DFT results

Formula, Symmetry, System, Method, Remark, Result
intermetallic Sc5CoIn4, "P4/mmm, tetragonal", -, r2SCAN, -, shear modulus 40.9 GPa; E 104 GPa; Poisson's coefficient ν 0.27; density 5.86 g/cm3; B 76.3 GPa; universal anisotropic index 1.5
rubidium potassium aluminum antimonide (RbK2AlSb2), "Ibam, orthorhombic", -, r2SCAN+rVV10, -, Rb 4p orbital occupancy per atom 6.0; occupied Rb 4p band center relative to the valence band maximum -12.41 eV; K 3p orbital occupancy per atom 6.0; occupied K 3p band center relative to the valence band maximum -14.78 eV; Al 3p orbital occupancy per atom 2.0; Sb 5s orbital occupancy per atom 1.6
barium aluminum oxide (BaAl4O7), "Pnma, orthorhombic", "substitutional chlorine on the oxygen site (ClO), 8d site (0.11, 0.61, 0.65)", r2SCAN with HSE06 band edges, further charges may be stable, E(+/-) - E_VBM 5.71 eV; E_CBM - E(+/-) 0.33 eV
amorphous Ga2O3, -, Te on Ga's site, HSE06, this method missed its lab check; a learned potential made the glass; only 2 of 6 sites gave a value, "standard deviation over sites of the vertical charge transition level above the VBM, charge +3 to +2 0.06 eV"
magnesium iron tantalum oxide (Mg2FeTaO6), "R3, rhombohedral", -, r2SCAN+U, -, conduction-band density-of-states effective mass 26 m0; effective DOS N_c (T = 300 K) 3.3e+21 cm^-3; energy of the next same-spin conduction band above the lowest conduction band 0.02 eV; m_h 4.5 m0; DOS effective mass m*_DOS (holes) 5.0 m0; valence-band effective DOS at 300 K 2.8e+20 cm^-3
CaAu2Zn2, I4/mmm, -, r2SCAN, -, closest Au–Zn contact distance 2.62 Å; closest Ca–Au contact distance 3.18 Å
scandium bismuth oxide (Sc2BiO), "P4/nmm, tetragonal", -, r2SCAN, -, wavelength of the reflectance dip 660 nm; minimum reflectance of the dip 36 %
HfCrIn5, P4/mmm, -, r2SCAN, -, ρ × λ (worst axis) 45.0 ×10⁻¹⁶ Ω m²
intermetallic Mn3Ni2, "P4/mmm, tetragonal", -, r2SCAN, -, lattice vibrational free energy at 50 K 36 meV atom⁻¹; lattice vibrational free energy at 100 K 34 meV atom⁻¹; lattice vibrational free energy at 200 K 20 meV atom⁻¹; lattice vibrational free energy at 298 K -5 meV atom⁻¹; lattice vibrational free energy at 600 K -122 meV atom⁻¹; lattice vibrational free energy at 1000 K -338 meV atom⁻¹
SiSe2, "P21/c, monoclinic", "selenium-on-silicon antisite (SeSi), 4e Wyckoff site, (x, y, z) = (0.34, 0.15, 0.72)", HSE06, further charges may be stable, E(2+/0) - E_VBM 0.54 eV; E_CBM - E(2+/0) 2.54 eV; E(0/-) - E_VBM 2.04 eV; E_CBM - E(0/-) 1.04 eV; E(-/2-) - E_VBM 2.49 eV; E_CBM - E(-/2-) 0.60 eV
CuMnAsO4, "Cmcm, orthorhombic", start: HSE06, spin-polarised G₀W₀@HSE06 (with r2SCAN+U's spin-orbit coupling added), -, "QP band gap E_g (G0W0/HSE06, with SOC) 2.39 eV; exchange splitting of the conduction band minimum from G0W0 on top of HSE06 including spin-orbit coupling 0.00 eV; separation between the CBM and the lowest empty d state in spin-orbit-corrected one-shot GW starting from HSE06 2.79 eV"
MnCu6Al, P-6m2, -, r2SCAN, -, smallest copper–copper separation d_min 2.54 Å; closest Cu–Al contact distance 2.58 Å; closest Mn–Cu contact distance 2.58 Å
BiOS, "I4/mmm, tetragonal", -, "Meep, on r2SCAN+rVV10 with the gap of HSE06", -, wire grid polarizer contrast ratio at 365 nm 7.6 dB; wire grid polarizer transmission (365 nm) 83 %
Hf2TiS2Se4, "C2/m, monoclinic", "two-dimensional (2D) nanosheet, thickness of 2 layers", r2SCAN-L, -, surface electron affinity χ 5.30 eV
Sc2Mo4Si5, Ibam, -, r2SCAN, -, stiffness coefficient c11 375 GPa; stiffness coefficient c12 135 GPa; stiffness coefficient c13 78.7 GPa; stiffness coefficient c22 369 GPa; stiffness coefficient c23 98.0 GPa; stiffness coefficient c33 355 GPa
cesium plutonium chloride (Cs2PuCl6), "Fm-3m, cubic", -, r2SCAN+U, -, energy above the convex hull 0.0 meV atom⁻¹; density 3.93 g/cm3
intermetallic Sr2Ni3RhSn4, "P-4m2, tetragonal", 119Sn Mössbauer spectroscopy, r2SCAN, -, average Mössbauer isomer shift (IS) referenced to CaSnO3 or SnO2 1.78 mm/s
nickel copper nitride (Ni6Cu2N), "Fm-3m, cubic", -, r2SCAN, -, Ni 3d orbital occupancy per atom 8.8; centre of gravity of the occupied Ni 3d states with respect to the Fermi energy -1.87 eV; Cu 3d orbital occupancy per atom 9.8; centre of gravity of the occupied Cu 3d states with respect to the Fermi energy -2.48 eV; N 2p orbital occupancy per atom 4.2; centre of gravity of the occupied N 2p states with respect to the Fermi energy -7.48 eV
Sn2As2Te5, "P-3m1, trigonal", -, r2SCAN+SOC, "The undoped crystal's own electrons and holes change the coefficient by 10 μV/K or more up to 10¹⁹ per cm³ at 300 K, up to 10²⁰ at 600 K and up to 10²⁰ at 900 K, and the second set's often at heavier doping and lower temperature too. Those values hang on the gap, and on giving electrons and holes the same relaxation time. r2SCAN usually makes a gap too narrow", intrinsic σ/τ at 300 K 1.4 ×10¹⁸ per Ω m s; intrinsic σ/τ at 600 K 6.5 ×10¹⁸ per Ω m s; intrinsic σ/τ at 900 K 14 ×10¹⁸ per Ω m s
lithium iron tungsten oxide (Li2FeW2O8), "P-1, triclinic", -, HSE06, -, largest magnitude of the magnetisation integrated over one Fe-centred atomic sphere 3.43 Bohr magnetons
barium palladium gallium germanide (Ba2PdGa3Ge4), "P-4m2, tetragonal", -, r2SCAN, -, hyperbolic bandwidth 0.00 eV; average interband dielectric loss factor ε″ over the 800–2500 nm band 37
Co2FeF6, C2/m, -, HSE06, -, theoretical energy gap 3.51 eV
ZrNiCu, Cmcm, -, r2SCAN, -, reflectivity (450 nm) 54 %; reflectivity (550 nm) 53 %; reflectivity (633 nm) 53 %; reflectivity (650 nm) 53 %
K3Pu3SnS8, R-3m, -, r2SCAN+rVV10, -, ΔH_f -1.66 eV/atom